r2SCAN+rVV10 run on C14H10Br2N2 in P21/c finished: average volume per atom = 10.9 Å³ per atom